First-principles data

Formula	Functional	Shortest distance across [Å]	Interface dipole [eV]
C2/m Sr2Ru3O10(110) on R-3m RbNdS2(10-14)	r2SCAN+rVV10	2.30	0.75